Calculated properties

| Compound | Symmetry | Case | Method | Sommerfeld coefficient γ [mJ/(mol K²)] | measured |
|---|---|---|---|---|---|
| WMoSSe2Te | P3m1 | - | PBEsol+DMFT | 1.398 | - |
| Rh | R-3m | - | PBEsol+DMFT | 4.509 | Rh (Fm-3m): Sommerfeld coefficient 4.9 mJ/(mol K²) (from 1.2 to 2.0 K data) |
| TiRhPdGa | #216 | - | PBEsol+DMFT | 9.308 | - |
| TiIrSi | Pnma | - | PBEsol+DMFT | 6.780 | - |
| HfV3N4 | #25 | - | PBEsol+DMFT | 18.584 | - |
| WRu4NiAl2 | #166 | +2.4% biaxial (10-10) strain at constant perpendicular cell length | PBEsol+DMFT | 17.696 | - |
| NbWGa | #107 | - | PBEsol+DMFT | 2.892 | - |
| MoIr5 | #65 | P = 16 GPa | PBEsol+DMFT | 10.476 | - |
| CoAgInBi | #31 | - | PBEsol+DMFT | 7.672 | - |
| BaRuP(101) | #129 | 14.9 Å thick layer | PBEsol+DMFT | 5.055 | - |
| TiW2NbO8 | #44 | - | PBEsol+DMFT | 17.77 | - |
| NiAu | P4/nmm | (001) surface, 6.9 Å film | PBEsol+DMFT | 22.70 | - |